Calculated properties

- Rb<sub>4</sub>ThPu<sub>3</sub>Se<sub>8</sub> [R-3m, No. 166]: r2SCAN+rVV10 mean Bader basin volume V<sub>Bader</sub> of Rb 28.7 Å³, mean Bader basin volume V<sub>Bader</sub> of Th 22.4 Å³, mean Bader basin volume V<sub>Bader</sub> of Pu 22.8 Å³, mean Bader basin volume V<sub>Bader</sub> of Se 38.6 Å³